At the r2SCAN+rVV10 level, Hf0.9Al0.1O0.78N0.78 glass (remark: a learned potential made the glass; this method failed its lab check; its conductivities tend to be low) shows a Allen-Feldman thermal conductivity (600 K) of 0.948 W/(m K).